At the r2SCAN+U level, the (01-1) surface of CuNiVO4 [P-1] (on: cation) shows a H$_2$O adsorption energy (ΔE$_{ads}$) at a cationic metal or metalloid center of -1.14 eV, a NH$_3$ adsorption energy (ΔE$_{ads}$) at a cationic metal or metalloid center of -1.41 eV and an E$_{ads}$(H$_2$O) − E$_{ads}$(NH$_3$) on a metal or metalloid ion of 0.27 eV.